r2SCAN run on SrSc2RuGe (P4/nmm) finished: magnetic moment = 0.00 μB per formula unit
r2SCAN run on TaO(AsO4) (Cc) finished: net moment per formula unit = 0.00 μB
r2SCAN run on Fe3Al2Pb (P-6m2) (remark: another spin order may be lower) finished: total spin moment per formula unit = 6.03 μB
PBE run on NiCr2O4 (nickel chromite) (Imma) (remark: other calculations of this phase find no net moment) finished: magnetic moment per formula unit = 1.99 μB
r2SCAN run on Cu12ZrV4Se16 (I-43m) finished: total magnetic moment = 4.00 μB per formula unit
r2SCAN+rVV10 run on V3Mn2Ru (P4/mmm) finished: total magnetic moment = 0.04 μB per formula unit
PBEsol run on La3FeC3 (Cmcm) finished: total magnetic moment = 0.45 μB per formula unit
r2SCAN+rVV10 run on Ce2Ac2O7 (Fd-3m) finished: magnetic moment per formula unit = 0.00 μB